Computed values

VCrS$_3$ (R$\bar{3}$) by DFT-r2SCAN => average QTAIM charge of Cr 1.39 e, average QTAIM charge of V 1.54 e, average QTAIM charge of S -0.98 e
Ba6ZrS8 (Fm-3m) by r2SCAN+rVV10 => average QTAIM charge of Ba 1.47 e, average QTAIM charge of Zr 2.24 e, average QTAIM charge of S -1.39 e
Mn$_4$Ac$_2$Ba$_2$O$_{11}$ (Cmmm) by r2SCAN+U => average QTAIM charge of Ba 1.58 e, average QTAIM charge of Mn 1.76 e, average QTAIM charge of Ac 2.26 e, average QTAIM charge of O -1.34 e
Y2Co3NiP4 (P-4m2) by DFT-r2SCAN => average QTAIM charge of Y 1.75 e, average QTAIM charge of Co -0.11 e, average QTAIM charge of Ni -0.07 e, average QTAIM charge of P -0.77 e
Au$_3$RhBa$_6$ (P2$_1$/c) by DFT-r2SCAN => average QTAIM charge of Ba 1.05 e, average QTAIM charge of Rh -1.83 e, average QTAIM charge of Au -1.49 e
RhMgGe (P4/nmm) by DFT-r2SCAN => average QTAIM charge of Mg 1.59 e, average QTAIM charge of Rh -0.91 e, average QTAIM charge of Ge -0.68 e
RhRuCa$_2$Ge$_2$ (P$\bar{4}$m2) by DFT-r2SCAN => average QTAIM charge of Ca 1.35 e, average QTAIM charge of Ru -0.64 e, average QTAIM charge of Rh -0.78 e, average QTAIM charge of Ge -0.64 e
MoNb$_2$Se$_6$ (C2/m) by r2SCAN+rVV10 => average QTAIM charge of Nb 1.62 e, average QTAIM charge of Mo 0.90 e, average QTAIM charge of Se -0.69 e
VBaF$_4$ (Cmcm) by r2SCAN+U => average QTAIM charge of Ba 1.74 e, average QTAIM charge of V 1.61 e, average QTAIM charge of F -0.84 e
Cu$_3$AgF$_6$ (C2/m) by r2SCAN+U => average QTAIM charge of Ag 0.80 e, average QTAIM charge of Cu 1.22 e, average QTAIM charge of F -0.74 e
TiAl (Pnma) by DFT-r2SCAN => average QTAIM charge of Ti 0.82 e, average QTAIM charge of Al -0.82 e
Zn$_5$AuZr$_6$ (Immm) by DFT-r2SCAN => average QTAIM charge of Zr 1.17 e, average QTAIM charge of Au -1.83 e, average QTAIM charge of Zn -1.04 e